TaPd3Au4 in C2/m; r²SCAN; 5d-projected local density of states at the Fermi level per eV per tantalum atom 1.44; 4d-projected local density of states at the Fermi level per eV per palladium atom 0.27; 5d-projected local density of states at the Fermi level per eV per gold atom 0.12
Sc3Ag2Ga3 in Cmcm; r²SCAN; 3d-projected local density of states at the Fermi level per eV per scandium atom 0.94; 4d-projected local density of states at the Fermi level per eV per silver atom 0.079; 4s-projected local density of states at the Fermi level per eV per gallium atom 0.020; 4p-projected local density of states at the Fermi level per eV per gallium atom 0.40
Ni<sub>3</sub>P in No. 86; r²SCAN; 3d-projected local density of states at the Fermi level per eV per nickel atom 0.60; 3p-projected local density of states at the Fermi level per eV per phosphorus atom 0.26
Al<sub>4</sub>Ca<sub>3</sub>Si<sub>2</sub> in No. 12; r²SCAN; 3d-projected local density of states at the Fermi level per eV per calcium atom 0.38; 3p-projected local density of states at the Fermi level per eV per aluminum atom 0.26; 3p-projected local density of states at the Fermi level per eV per silicon atom 0.13
CuPTa<sub>2</sub> in No. 11; r²SCAN; 5d-projected local density of states at the Fermi level per eV per tantalum atom 0.44; 3d-projected local density of states at the Fermi level per eV per copper atom 0.071; 3p-projected local density of states at the Fermi level per eV per phosphorus atom 0.032
In<sub>9</sub>La<sub>11</sub>Zn<sub>4</sub> in No. 65; r²SCAN; 5d-projected local density of states at the Fermi level per eV per lanthanum atom 0.81; 4f-projected local density of states at the Fermi level per eV per lanthanum atom 0.080; 3d-projected local density of states at the Fermi level per eV per zinc atom 0.012; 5s-projected local density of states at the Fermi level per eV per indium atom 0.025; 5p-projected local density of states at the Fermi level per eV per indium atom 0.29
BiPPd<sub>6</sub>Sr<sub>2</sub> in No. 59; r²SCAN; 4d-projected local density of states at the Fermi level per eV per strontium atom 0.15; 4d-projected local density of states at the Fermi level per eV per palladium atom 0.20; 6s-projected local density of states at the Fermi level per eV per bismuth atom 0.012; 6p-projected local density of states at the Fermi level per eV per bismuth atom 0.32; 3p-projected local density of states at the Fermi level per eV per phosphorus atom 0.34
Cu3Au-type MnNi<sub>3</sub>; r²SCAN; 3d-projected local density of states at the Fermi level per eV per manganese atom 0.18; 3d-projected local density of states at the Fermi level per eV per nickel atom 0.41
InPtTi<sub>2</sub> in No. 123; r²SCAN; 3d-projected local density of states at the Fermi level per eV per titanium atom 0.72; 5d-projected local density of states at the Fermi level per eV per platinum atom 0.25; 5s-projected local density of states at the Fermi level per eV per indium atom 0.017; 5p-projected local density of states at the Fermi level per eV per indium atom 0.28
AsCu<sub>2</sub>La<sub>2</sub>O<sub>2</sub>Se in No. 99; r²SCAN; 5d-projected local density of states at the Fermi level per eV per lanthanum atom 0.044; 4f-projected local density of states at the Fermi level per eV per lanthanum atom 0.019; 3d-projected local density of states at the Fermi level per eV per copper atom 0.25; 4s-projected local density of states at the Fermi level per eV per arsenic atom 0.015; 4p-projected local density of states at the Fermi level per eV per arsenic atom 0.72; 2p-projected local density of states at the Fermi level per eV per oxygen atom 0.018
BePd<sub>2</sub> in No. 139; r²SCAN; 4d-projected local density of states at the Fermi level per eV per palladium atom 0.26
Mg<sub>4</sub>Pd<sub>7</sub>Pt in No. 2; r²SCAN; 4d-projected local density of states at the Fermi level per eV per palladium atom 0.34; 5d-projected local density of states at the Fermi level per eV per platinum atom 0.47
CoCuZr in No. 63; r²SCAN; 4d-projected local density of states at the Fermi level per eV per zirconium atom 0.89; 3d-projected local density of states at the Fermi level per eV per cobalt atom 0.64; 3d-projected local density of states at the Fermi level per eV per copper atom 0.18
FeScSi in No. 62; r²SCAN; 3d-projected local density of states at the Fermi level per eV per scandium atom 0.40; 3d-projected local density of states at the Fermi level per eV per iron atom 0.52; 3p-projected local density of states at the Fermi level per eV per silicon atom 0.22
AsS<sub>3</sub>Sc<sub>6</sub> in No. 11; r²SCAN; 3d-projected local density of states at the Fermi level per eV per scandium atom 0.81; 4s-projected local density of states at the Fermi level per eV per arsenic atom 0.007; 4p-projected local density of states at the Fermi level per eV per arsenic atom 0.053; 3p-projected local density of states at the Fermi level per eV per sulfur atom 0.045
BaEu<sub>2</sub>Mn<sub>2</sub>O<sub>7</sub> in No. 63; r²SCAN+U; 5d-projected local density of states at the Fermi level per eV per barium atom 0.010; 5d-projected local density of states at the Fermi level per eV per europium atom 0.033; 4f-projected local density of states at the Fermi level per eV per europium atom 3.04; 3d-projected local density of states at the Fermi level per eV per manganese atom 0.22; 2p-projected local density of states at the Fermi level per eV per oxygen atom 0.099